Computed values

In3B3As4Sb2 [P3m1] / r2SCAN / unit cell volume (Z = 1): 270.5 Å³